{"formula": "orthorhombic SnPbSi₂O₈", "sg": "Cmm2, orthorhombic", "xc": "PET-MAD-S 1.6 (machine-learned potential)", "remark": "without LO-TO splitting", "highest-frequency Γ mode without LO–TO splitting [cm-1]": 844}
{"formula": "NbC(100)–1L-GaTe interface", "xc": "r2SCAN+rVV10", "ideal work of separation (unrelaxed) [J m⁻²]": 0.491, "interlayer distance [angstrom]": 3.24, "contact work function [eV]": 3.67, "vacuum-level shift ΔE_vac upon sheet adsorption [eV]": 0.184}
{"formula": "monoclinic TaMoV₂C₂", "sg": "Pm, monoclinic", "xc": "r2SCAN+rVV10", "E_form [eV per atom]": -0.5}
{"formula": "amorphous Ta₂₁.₆Al₈.₂Ga₁.₆O₆₈.₇", "xc": "r2SCAN+rVV10", "remark": "a learned potential made the glass; this method failed its lab check; its conductivities tend to be low", "Allen–Feldman (AF) thermal conductivity at T = 300 K [W/(m·K)]": 0.683, "thermal diffusivity a (T = 300 K) [mm²/s]": 0.309}
{"formula": "crystalline NbScC₂/amorphous HfSiO₄ interface, with 4.5 interfacial O atoms per nm²", "xc": "DFT (r2SCAN)", "remark": "a learned potential made the glass; this method failed its lab check", "metal gate effective work function [eV]": 4.083}
{"formula": "cubic LaP(100) on cubic RbMnF₃(100)", "xc": "r2SCAN+rVV10 with HSE06 band edges", "valence band offset (LaP relative to RbMnF₃) [eV]": 3.10, "conduction band offset (LaP relative to RbMnF₃) [eV]": -2.31}
{"formula": "NiB", "sg": "Cmcm", "case": "-1.5% uniaxial strain along [010]", "xc": "TM", "DOS near E_F (about ±0.2 eV) [states/eV per atom]": 0.280, "⟨v_F⟩ [10⁵ m/s]": 4.555, "energy difference ΔE with respect to the unstrained lattice [meV atom⁻¹]": 2.324, "applied uniaxial stress (σ > 0 for tension) [GPa]": -6.154}
{"formula": "cubic Sc₂AuGa", "sg": "Fm3̄m, cubic", "xc": "DFT (r2SCAN)", "L*": 71, "colour parameter a*": -2, "b* (CIELAB color)": -2, "C* (CIELAB color)": 3}
{"formula": "Li2FeIn(P2O7)2", "sg": "P1", "xc": "r2SCAN+U", "largest on-site spin moment (sphere-integrated) [μ_B]": 4.05}
{"formula": "rhombohedral Ca₂HoUO₆", "sg": "R3, rhombohedral", "xc": "r2SCAN+U", "electron effective mass [m_e]": 6.60}
{"formula": "tetragonal Ba₄LaSe₅", "sg": "I4/mmm, tetragonal", "xc": "r2SCAN+rVV10", "Ba 5d partial density of states at the Fermi level per eV per Ba atom": 0.25, "La 5d partial density of states at the Fermi level per eV per La atom": 0.96, "La 4f partial density of states at the Fermi level per eV per La atom": 0.20, "Se 4p partial density of states at the Fermi level per eV per Se atom": 0.027}
{"formula": "SrBiO3", "sg": "R3", "case": "(11-20) surface, ending in O over 2 O, from the bulk band edges", "xc": "DFT (r2SCAN)", "surface electron affinity (EA) [eV]": 3.1}
{"formula": "orthorhombic Ca₂Co₂Rh₂IrB₄", "sg": "Fmmm, orthorhombic", "xc": "DFT (r2SCAN)", "unscreened free-electron (Drude) plasma energy [eV]": 3.25, "minimum unscreened plasma energy over polarizations [eV]": 2.90, "position of the lowest plasmon resonance [eV]": 13.95, "total solar absorptance of an opaque surface [%]": 50, "daylight transmission at 10 nm thickness [%]": 32, "width of the hyperbolic region [eV]": 0.00}
{"formula": "orthorhombic ZrSe₂Cl₁₂", "sg": "Fdd2, orthorhombic", "xc": "r2SCAN+rVV10", "K/G": 1.67, "speed of longitudinal sound waves [km/s]": 2.92, "transverse elastic wave velocity v_t [km/s]": 1.69, "Debye sound velocity v_D [km/s]": 1.87, "Debye temperature [K]": 187, "minimal lattice thermal conductivity (k_min) [W/(m·K)]": 0.40}
{"formula": "Sc4MgAg3", "sg": "Pmmm", "xc": "DFT (r2SCAN)", "interband contribution to ε_2 at 0.5 eV": 81, "interband contribution to ε_2 at 0.75 eV": 30, "interband contribution to ε_2 at 1 eV": 18, "interband contribution to ε_2 at 1.25 eV": 14, "interband contribution to ε_2 at 1.5 eV": 12, "interband contribution to ε_2 at 2 eV": 10}
{"formula": "cubic TaMo₁₅", "sg": "Pm3̄m, cubic", "case": "(001) in-plane biaxial strain of +1.5%", "xc": "DFT-PBEsol", "DOS near E_F (about ±0.4 eV) [states/eV per atom]": 0.612, "average in-plane stress (σ_xx + σ_yy)/2 (tensile > 0) [GPa]": 7.928}
{"formula": "YSc3(BO3)4", "sg": "P-1", "xc": "DFT (r2SCAN)", "average on-site harmonic force constant for yttrium [N/m]": 228, "average on-site harmonic force constant for scandium [N/m]": 226, "average on-site harmonic force constant for boron [N/m]": 611, "average on-site harmonic force constant for oxygen [N/m]": 321}
{"formula": "MgCrAs2O7", "sg": "P21/c", "xc": "hybrid DFT (HSE06)", "computed band gap [eV]": 2.8}
{"formula": "rhombohedral WMoO₆", "sg": "R3m, rhombohedral", "case": "at 2 GPa", "xc": "DFT (r2SCAN)", "lowest zone-center optical phonon frequency (negative if imaginary) [cm-1]": -76.48}
{"formula": "KGaSe3", "sg": "P1", "xc": "r2SCAN + spin-orbit coupling", "magnitude of the valence-band spin splitting [meV]": 39, "spin splitting of the conduction band [meV]": 61}
{"formula": "tetragonal Rb₂HgO₂", "sg": "I4/mmm, tetragonal", "xc": "DFT (r2SCAN)", "K/G": 2.31, "speed of longitudinal sound waves [km/s]": 2.89, "transverse elastic wave velocity v_t [km/s]": 1.52, "Debye sound velocity v_D [km/s]": 1.70, "Debye temperature [K]": 174, "minimal lattice thermal conductivity (k_min) [W/(m·K)]": 0.39}
{"formula": "tetragonal AgCuZnSnTe₄", "sg": "I4̄, tetragonal", "xc": "DFT (r2SCAN)", "total magnetic moment per atom [μB per atom]": 0.0}
{"formula": "orthorhombic CsCoPuSe₃", "sg": "Cmcm, orthorhombic", "xc": "r2SCAN+rVV10", "abs(m_spin) on Co (SOC) [μ_B]": 2.25, "abs(m_spin) on Pu (SOC) [μ_B]": 4.37}
{"formula": "hexagonal Ba₂CuAgSb₂", "sg": "P6̄m2, hexagonal", "xc": "r2SCAN+rVV10", "energy above the ground-state hull [meV atom⁻¹]": 18, "E_coh [eV per atom]": 3.75, "crystal density [g/cm³]": 6.35, "energy of formation including the spin-orbit interaction [eV per atom]": -0.864}